Compound, Space group, Theory, Remark, Result
Ga₂AlN₂Sb, Imm2, PET-MAD-S 1.6 (machine-learned potential), doubtful: it relaxed to a cell whose proportions differ from the given one's by over 8%, unit-cell volume 225.1 Å³; number of formula units Z 2
LiAgCl₂, P3m1, DFT-PBE, -, unit cell volume (4 atoms) 97.13 Å³
PdCu, Pmmn, MACE-MPA-0 (machine-learned potential), -, unit cell volume 55.32 Å³; number of atoms in the cell 4
ordered Hf₀.₅Ti₀.₅O₂, P-4m2, DFT-PBEsol, -, volume of the conventional unit cell 61.91 Å³; number of atoms in the cell 6; volume per atom 10.32 Å³